Calculated properties

Sr2ZnN2 (I4/mmm)
functional: diffusion Monte Carlo on cohesion (with LDA's fixed nodes)
cohesive energy E_coh from diffusion quantum Monte Carlo: 3.38 eV per atom